First-principles data

vanadium trialuminide (VAl₃) [I4/mmm, tetragonal], on the lattice of TaAl3 by GGA-PBEsol => mean NN distance 2.708 Å, mean distance d_avg of the 12 nearest atoms from the V site 2.810 Å
Zn3Ga2 [R-3m], on the lattice of Li3Ga2 by GGA-PBEsol => mean NN distance 2.640 Å, mean distance d_avg of the 14 nearest atoms from the Zn site 2.843 Å
NiAgIn₂ [Fm-3m, cubic] by GGA-PBEsol => mean NN distance 2.813 Å, lattice parameter along the a axis 6.497 Å, mean distance d_avg of the 12 nearest atoms from the In site 2.959 Å
D022 TaGa₃, +2.4% biaxial strain in the (001) plane, other dimensions held by GGA-PBEsol => mean NN distance 2.734 Å, min. Ta–1NN distance 2.734 Å, longest Ta bond length in the first coordination shell 2.898 Å
cubic gallium arsenide, +2.4% uniaxial strain along [110], other dimensions held by GGA-PBEsol => mean NN distance 2.463 Å, min. As–1NN distance 2.463 Å, longest As bond length in the first coordination shell 2.482 Å
VNbCN [P3m1, trigonal], on the lattice of HfNbCN by GGA-PBEsol => mean NN distance 2.212 Å, mean distance d_avg of the 6 nearest atoms from the V site 2.209 Å
zinc-blende CdTe [F-43m], +1.5% biaxial strain in the (001) plane, other dimensions held by GGA-PBEsol => mean NN distance 2.840 Å, min. Te–1NN distance 2.840 Å, longest Te bond length in the first coordination shell 2.840 Å
α2-trititanium aluminide, on the lattice of Ti3Sn by r2SCAN meta-GGA => mean NN distance 2.885 Å, mean distance d_avg of the 12 nearest atoms from the Al site 2.922 Å
face-centered cubic silver, -3% biaxial strain in the (001) plane, other dimensions held by GGA-PBEsol => mean NN distance 2.780 Å, min. Ag–1NN distance 2.780 Å, longest Ag bond length in the first coordination shell 2.823 Å
TiRhAl₂ [P4/mmm, tetragonal], on the lattice of TiAgAl2 by GGA-PBEsol => mean NN distance 2.783 Å, mean distance d_avg of the 12 nearest atoms from the Rh site 2.814 Å
SnSi₅ [I-4m2, tetragonal], +3% biaxial strain in the (001) plane, other dimensions held by r2SCAN meta-GGA => mean NN distance 2.458 Å, min. Si–1NN distance 2.430 Å, longest Si bond length in the first coordination shell 2.593 Å
chromium monoboride (CrB) [I4₁/amd, tetragonal], on the lattice of WB by GGA-PBEsol => mean NN distance 2.083 Å, mean distance d_avg of the 7 nearest atoms from the Cr site 2.335 Å